{"formula": "intermetallic Mg2Bi", "sg": "I4/mmm", "xc": "DFT-r2SCAN", "unit-cell volume (Z = 4) [Å³]": 300.6}
{"formula": "PbAlGeH", "sg": "P3m1", "xc": "DFT (LDA)", "cell volume V [Å³]": 72.09, "number of atoms in the cell": 4, "volume per atom [Å³]": 18.02}
{"formula": "Nb8Co4SnSb3", "sg": "Cm", "xc": "MACE-MPA-0 (machine-learned potential)", "unit-cell volume [Å³]": 560.0, "number of formula units Z": 2}
{"formula": "intermetallic Zr2AgIn", "sg": "Cmmm", "xc": "DFT-PBEsol", "unit cell volume [Å³]": 161.0, "number of formula units Z": 2}
{"formula": "LuIn3", "sg": "Pm-3m", "xc": "DFT-r2SCAN", "unit-cell volume (Z = 1) [Å³]": 95.11, "volume per atom [Å³]": 23.78}
{"formula": "Cd5OS4", "sg": "I-4m2", "xc": "DFT-PBEsol", "volume of the unit cell [Å³]": 455.8, "number of formula units Z": 2, "volume per atom [Å³]": 22.79}
{"formula": "tin silicide (SnSi2)", "sg": "Fm-3m", "xc": "PET-OMat-S (machine-learned potential)", "unit cell volume (Z = 4) [Å³]": 286.7}
{"formula": "barium palladium gold germanide (Ba2PdAu4Ge3)", "sg": "P-4m2", "xc": "DFT-r2SCAN", "unit cell volume (10 atoms) [Å³]": 226.8}
{"formula": "C12H14CdCl2N2", "sg": "P21/c", "xc": "r2SCAN+rVV10", "volume of the unit cell (Z = 2) [Å³]": 629.9}
{"formula": "TaMoN", "sg": "P4/nmm", "xc": "DFT-r2SCAN", "conventional cell volume [Å³]": 73.98, "number of formula units Z": 2}
{"formula": "thallium mercury sulfide (Tl2Hg3S4)", "sg": "C2/c", "xc": "DFT-r2SCAN", "unit cell volume [Å³]": 967.0, "number of formula units Z": 4}
{"formula": "RuO(OH)", "sg": "Pmn21", "xc": "DFT-r2SCAN", "cell volume V [Å³]": 66.96, "number of formula units Z": 2, "volume per atom [Å³]": 8.370}
{"formula": "hexagonal Laves phase ScOs2", "xc": "DFT-PBE", "unit-cell volume [Å³]": 201.1, "number of atoms in the cell": 12}
{"formula": "Bi2GeO5", "sg": "Cmc21", "xc": "DFT-r2SCAN", "unit cell volume [Å³]": 468.8, "number of formula units Z": 4}
{"formula": "magnesium lead germanide (Mg8PbGe3)", "sg": "Pm-3m", "xc": "DFT-PBEsol", "cell volume V [Å³]": 271.8, "number of atoms in the cell": 12}
{"formula": "copper tin antimonide (Cu2SnSb)", "sg": "P-6m2", "xc": "DFT-PBEsol", "unit-cell volume (4 atoms) [Å³]": 74.50}
{"formula": "dhcp Cu", "xc": "DFT-PBEsol", "unit-cell volume [Å³]": 45.84, "number of atoms in the cell": 4}
{"formula": "magnesium iridium phosphide (Mg2Ir2P)", "sg": "P4/mbm", "xc": "TM", "conventional cell volume [Å³]": 158.6, "number of atoms in the cell": 10, "volume per atom [Å³]": 15.86}
{"formula": "ordered Hf0.5Zr0.5S", "sg": "Pmma", "xc": "SevenNet-l3i5 (machine-learned potential)", "conventional cell volume [Å³]": 140.4, "number of atoms in the cell": 8}
{"formula": "lanthanum platinum aluminum silicide (LaPtAlSi2)", "sg": "I4mm", "xc": "PET-OMat-S (machine-learned potential)", "cell volume (Z = 2) [Å³]": 191.6}
{"formula": "zirconium scandium nitride (Zr3ScN4)", "sg": "Pm-3m", "xc": "PET-OMAD-S (machine-learned potential)", "cell volume [Å³]": 92.78, "number of formula units Z": 1}
{"formula": "Te4O11F2", "sg": "C2", "xc": "DFT-r2SCAN", "cell volume [Å³]": 772.5, "number of atoms in the cell": 68}
{"formula": "InGa4P4Sb", "sg": "Imm2", "xc": "DFT-r2SCAN", "cell volume [Å³]": 454.5, "number of formula units Z": 2, "volume per atom [Å³]": 22.73}
{"formula": "matlockite-type CaHBr", "xc": "r2SCAN+rVV10", "unit cell volume [Å³]": 115.9, "number of formula units Z": 2}